r2SCAN+rVV10 run on amorphous (Ta2O5)0.8(Y2O3)0.14(Al2O3)0.06 (remark: a learned potential made the glass) finished: Cahill-Pohl minimum thermal conductivity at 300 K = 0.77 W/(m K), Cahill-Pohl minimum thermal conductivity at high temperature = 0.83 W/(m K), longitudinal speed of sound = 4.09 km/s, transverse speed of sound = 2.22 km/s
r2SCAN+rVV10 run on amorphous (ZrO2)0.73(HfO2)0.19(SiO2)0.08 (remark: a learned potential made the glass) finished: Cahill-Pohl minimum thermal conductivity at 300 K = 1.0 W/(m K), Cahill-Pohl minimum thermal conductivity at high temperature = 1.2 W/(m K), longitudinal speed of sound = 5.56 km/s, transverse speed of sound = 2.93 km/s
r2SCAN+rVV10 run on amorphous Hf65Ta25Zr10 oxide (remark: a learned potential made the glass) finished: Cahill-Pohl minimum thermal conductivity at 300 K = 0.89 W/(m K), Cahill-Pohl minimum thermal conductivity at high temperature = 0.98 W/(m K), longitudinal speed of sound = 4.60 km/s, transverse speed of sound = 2.39 km/s
r2SCAN+rVV10 run on amorphous Si56H29N15 (mass density 2.368 g cm⁻³) (remark: a learned potential made the glass) finished: Cahill-Pohl minimum thermal conductivity at 300 K = 1.3 W/(m K), Cahill-Pohl minimum thermal conductivity at high temperature = 1.6 W/(m K), longitudinal speed of sound = 7.56 km/s, transverse speed of sound = 4.16 km/s
r2SCAN+rVV10 run on amorphous Ge31Si9Te43S17 (at.%) (remark: a learned potential made the glass; its conductivities tend to be high) finished: Cahill-Pohl minimum thermal conductivity at 300 K = 0.29 W/(m K), Cahill-Pohl minimum thermal conductivity at high temperature = 0.30 W/(m K), longitudinal speed of sound = 2.50 km/s, transverse speed of sound = 1.39 km/s
r2SCAN+rVV10 run on amorphous (SiO2)0.89(CaO)0.11 (remark: a learned potential made the glass) finished: Cahill-Pohl minimum thermal conductivity at 300 K = 1.0 W/(m K), Cahill-Pohl minimum thermal conductivity at high temperature = 1.2 W/(m K), longitudinal speed of sound = 5.60 km/s, transverse speed of sound = 3.35 km/s
r2SCAN+rVV10 run on amorphous Ge13Sb32Te55 (at.%) (remark: a learned potential made the glass; its conductivities tend to be high) finished: Cahill-Pohl minimum thermal conductivity at 300 K = 0.24 W/(m K), Cahill-Pohl minimum thermal conductivity at high temperature = 0.25 W/(m K), longitudinal speed of sound = 2.27 km/s, transverse speed of sound = 1.20 km/s
r2SCAN+rVV10 run on amorphous Si0.89Ca0.11O0.72N0.78 (remark: a learned potential made the glass) finished: Cahill-Pohl minimum thermal conductivity at 300 K = 1.4 W/(m K), Cahill-Pohl minimum thermal conductivity at high temperature = 1.8 W/(m K), longitudinal speed of sound = 8.14 km/s, transverse speed of sound = 4.67 km/s
r2SCAN+rVV10 run on amorphous Ge7Se93 (at.%) (remark: a learned potential made the glass; its conductivities tend to be high) finished: Cahill-Pohl minimum thermal conductivity at 300 K = 0.23 W/(m K), Cahill-Pohl minimum thermal conductivity at high temperature = 0.23 W/(m K), longitudinal speed of sound = 1.98 km/s, transverse speed of sound = 1.04 km/s
r2SCAN+rVV10 run on amorphous Ge50Sb14Si6S30 (remark: a learned potential made the glass; its conductivities tend to be high) finished: Cahill-Pohl minimum thermal conductivity at 300 K = 0.49 W/(m K), Cahill-Pohl minimum thermal conductivity at high temperature = 0.51 W/(m K), longitudinal speed of sound = 3.61 km/s, transverse speed of sound = 2.09 km/s
r2SCAN+rVV10 run on amorphous (MgO)0.45(HfO2)0.31(ZrO2)0.24 (remark: a learned potential made the glass) finished: Cahill-Pohl minimum thermal conductivity at 300 K = 1.1 W/(m K), Cahill-Pohl minimum thermal conductivity at high temperature = 1.2 W/(m K), longitudinal speed of sound = 5.64 km/s, transverse speed of sound = 2.95 km/s
r2SCAN+rVV10 run on amorphous Ge15Se45Te40 (remark: a learned potential made the glass; its conductivities tend to be high) finished: Cahill-Pohl minimum thermal conductivity at 300 K = 0.23 W/(m K), Cahill-Pohl minimum thermal conductivity at high temperature = 0.23 W/(m K), longitudinal speed of sound = 2.09 km/s, transverse speed of sound = 1.12 km/s
r2SCAN+rVV10 run on amorphous As14Se86 (at.%) (remark: a learned potential made the glass; its conductivities tend to be high) finished: Cahill-Pohl minimum thermal conductivity at 300 K = 0.22 W/(m K), Cahill-Pohl minimum thermal conductivity at high temperature = 0.22 W/(m K), longitudinal speed of sound = 1.93 km/s, transverse speed of sound = 1.01 km/s
r2SCAN+rVV10 run on amorphous Hf58La28Si8Ba6 oxide (remark: a learned potential made the glass) finished: Cahill-Pohl minimum thermal conductivity at 300 K = 0.80 W/(m K), Cahill-Pohl minimum thermal conductivity at high temperature = 0.87 W/(m K), longitudinal speed of sound = 4.47 km/s, transverse speed of sound = 2.35 km/s
r2SCAN+rVV10 run on amorphous (In2O3)0.414(Ga2O3)0.31(SnO2)0.276 (remark: a learned potential made the glass) finished: Cahill-Pohl minimum thermal conductivity at 300 K = 0.93 W/(m K), Cahill-Pohl minimum thermal conductivity at high temperature = 1.0 W/(m K), longitudinal speed of sound = 5.06 km/s, transverse speed of sound = 2.56 km/s
r2SCAN+rVV10 run on amorphous Al44Nb29Hf27 oxide (remark: a learned potential made the glass) finished: Cahill-Pohl minimum thermal conductivity at 300 K = 1.0 W/(m K), Cahill-Pohl minimum thermal conductivity at high temperature = 1.2 W/(m K), longitudinal speed of sound = 5.45 km/s, transverse speed of sound = 2.93 km/s
r2SCAN+rVV10 run on amorphous (HfO2)0.684(La2O3)0.243(Al2O3)0.072 (remark: a learned potential made the glass) finished: Cahill-Pohl minimum thermal conductivity at 300 K = 0.82 W/(m K), Cahill-Pohl minimum thermal conductivity at high temperature = 0.90 W/(m K), longitudinal speed of sound = 4.64 km/s, transverse speed of sound = 2.38 km/s
r2SCAN+rVV10 run on amorphous Sn63Ga27W10 oxide (remark: a learned potential made the glass) finished: Cahill-Pohl minimum thermal conductivity at 300 K = 0.95 W/(m K), Cahill-Pohl minimum thermal conductivity at high temperature = 1.1 W/(m K), longitudinal speed of sound = 5.00 km/s, transverse speed of sound = 2.68 km/s
r2SCAN+rVV10 run on Al₂O₃–Nb₂O₅ glass (56 mol% Al₂O₃, 44 mol% Nb₂O₅) (remark: a learned potential made the glass) finished: Cahill-Pohl minimum thermal conductivity at 300 K = 1.1 W/(m K), Cahill-Pohl minimum thermal conductivity at high temperature = 1.3 W/(m K), longitudinal speed of sound = 6.04 km/s, transverse speed of sound = 3.29 km/s
r2SCAN+rVV10 run on amorphous Si66Al34 oxynitride with 40% N (remark: a learned potential made the glass) finished: Cahill-Pohl minimum thermal conductivity at 300 K = 1.4 W/(m K), Cahill-Pohl minimum thermal conductivity at high temperature = 1.9 W/(m K), longitudinal speed of sound = 8.07 km/s, transverse speed of sound = 4.67 km/s
r2SCAN+rVV10 run on amorphous In11Sn7S82 (at.%) (remark: a learned potential made the glass; its conductivities tend to be high) finished: Cahill-Pohl minimum thermal conductivity at 300 K = 0.38 W/(m K), Cahill-Pohl minimum thermal conductivity at high temperature = 0.39 W/(m K), longitudinal speed of sound = 2.93 km/s, transverse speed of sound = 1.59 km/s
r2SCAN+rVV10 run on amorphous Zr53La47 oxide (remark: a learned potential made the glass) finished: Cahill-Pohl minimum thermal conductivity at 300 K = 0.84 W/(m K), Cahill-Pohl minimum thermal conductivity at high temperature = 0.93 W/(m K), longitudinal speed of sound = 5.03 km/s, transverse speed of sound = 2.52 km/s
r2SCAN+rVV10 run on amorphous Ge18As42Te40 (at.%) (remark: a learned potential made the glass; its conductivities tend to be high) finished: Cahill-Pohl minimum thermal conductivity at 300 K = 0.28 W/(m K), Cahill-Pohl minimum thermal conductivity at high temperature = 0.29 W/(m K), longitudinal speed of sound = 2.42 km/s, transverse speed of sound = 1.34 km/s
r2SCAN+rVV10 run on amorphous Hf42Al25La21Zr12 oxide (remark: a learned potential made the glass) finished: Cahill-Pohl minimum thermal conductivity at 300 K = 0.93 W/(m K), Cahill-Pohl minimum thermal conductivity at high temperature = 1.0 W/(m K), longitudinal speed of sound = 5.09 km/s, transverse speed of sound = 2.65 km/s
r2SCAN+rVV10 run on amorphous (Ta2O5)0.622(MgO)0.319(Al2O3)0.059 (remark: a learned potential made the glass) finished: Cahill-Pohl minimum thermal conductivity at 300 K = 0.86 W/(m K), Cahill-Pohl minimum thermal conductivity at high temperature = 0.94 W/(m K), longitudinal speed of sound = 4.47 km/s, transverse speed of sound = 2.42 km/s
r2SCAN+rVV10 run on amorphous Si75Na25 oxide (remark: a learned potential made the glass) finished: Cahill-Pohl minimum thermal conductivity at 300 K = 1.0 W/(m K), Cahill-Pohl minimum thermal conductivity at high temperature = 1.1 W/(m K), longitudinal speed of sound = 5.34 km/s, transverse speed of sound = 3.20 km/s
r2SCAN+rVV10 run on amorphous Hf0.5Y0.39Si0.11O1.475N0.22 (remark: a learned potential made the glass) finished: Cahill-Pohl minimum thermal conductivity at 300 K = 0.94 W/(m K), Cahill-Pohl minimum thermal conductivity at high temperature = 1.1 W/(m K), longitudinal speed of sound = 5.11 km/s, transverse speed of sound = 2.70 km/s
r2SCAN+rVV10 run on amorphous Ta88La12 oxide (remark: a learned potential made the glass) finished: Cahill-Pohl minimum thermal conductivity at 300 K = 0.71 W/(m K), Cahill-Pohl minimum thermal conductivity at high temperature = 0.76 W/(m K), longitudinal speed of sound = 3.85 km/s, transverse speed of sound = 2.12 km/s
r2SCAN+rVV10 run on amorphous In17Ge40Te43 (at.%) (remark: a learned potential made the glass; its conductivities tend to be high) finished: Cahill-Pohl minimum thermal conductivity at 300 K = 0.34 W/(m K), Cahill-Pohl minimum thermal conductivity at high temperature = 0.35 W/(m K), longitudinal speed of sound = 2.86 km/s, transverse speed of sound = 1.58 km/s
r2SCAN+rVV10 run on amorphous Hf80Y11Ti9 oxide (remark: a learned potential made the glass) finished: Cahill-Pohl minimum thermal conductivity at 300 K = 0.88 W/(m K), Cahill-Pohl minimum thermal conductivity at high temperature = 0.97 W/(m K), longitudinal speed of sound = 4.55 km/s, transverse speed of sound = 2.37 km/s
r2SCAN+rVV10 run on amorphous (TiO2)0.822(Nb2O5)0.111(PbO)0.067 (remark: a learned potential made the glass) finished: Cahill-Pohl minimum thermal conductivity at 300 K = 1.1 W/(m K), Cahill-Pohl minimum thermal conductivity at high temperature = 1.2 W/(m K), longitudinal speed of sound = 5.61 km/s, transverse speed of sound = 2.98 km/s
r2SCAN+rVV10 run on amorphous Ge17Te28Se55 (at.%) (remark: a learned potential made the glass; its conductivities tend to be high) finished: Cahill-Pohl minimum thermal conductivity at 300 K = 0.24 W/(m K), Cahill-Pohl minimum thermal conductivity at high temperature = 0.24 W/(m K), longitudinal speed of sound = 2.12 km/s, transverse speed of sound = 1.16 km/s